First-principles data

crystal, symmetry, functional, cell volume V [Å³], number of atoms in the cell
CSTl2V, "P-6m2, hexagonal", SevenNet-l3i5 (machine-learned potential), 95.46, 5
Al3Ni3Ru2, "Pmm2, orthorhombic", GGA-PBE, 101.4, 8